Simulation summary

When CuPt$_2$O$_3$ in Cccm (temperature: 300) is calculated with r²SCAN+rVV10, the 4ph scattering rate Γ$_{4ph}$ normalised by the total rate for heat-carrying modes at 300 K (BTE with r2SCAN force constants) is 12.4 % and the κ-weighted median phonon MFP (r2SCAN, BTE, 300 K) is 259.6 nm.